Computed values

Q: What does r²SCAN give for Zr4Ru5Sn (No. 123)?
A: The colour CIELAB (L*) is 76, the colour CIELAB (a*) is 0.00, the colour CIELAB (b*) is -2 and the colour CIELAB (C*) is 2.

Q: What does TASK give for GeO (germanous oxide) (No. 129)?
A: The median energy of the optical transitions is 6.658 eV.

Q: What does r²SCAN give for Nb3Fe7CoAl (P3m1)?
A: The bulk modulus is 174 GPa.

Task: estimate the r²SCAN result for K2CaZn2O4 (C2/m).
Answer: mean Bader charge (K) 0.83 e, mean Bader charge (Ca) 1.53 e, mean Bader charge (Zn) 1.15 e and mean Bader charge (O) -1.37 e